Calculated properties

Co5FeGe3 [P6_3/mcm]; PBEsol; unit-cell edge length a: 6.898 Å; c-axis lattice parameter: 4.966 Å; D_calc: 9.225 g/cm^3; average nearest-neighbor distance ⟨dNN⟩: 2.351 Å